Calculated properties

rhombohedral Hf5Ti2N3 (R-3m, no. 166) by PET-OMat-S (machine-learned potential) => cell volume (hexagonal axes, Z = 3) 462.2 Å³, volume per atom 15.41 Å³
4H-zinc(II) sulfide by LDA => cell volume (8 atoms) 149.7 Å³
orthorhombic VReB (Cmcm, no. 63) by r²SCAN => cell volume 130.7 Å³, number of atoms in the cell 12
Na3BaYO4 (Cm) by r²SCAN => cell volume 291.1 Å³, number of formula units Z 2, volume per atom 16.17 Å³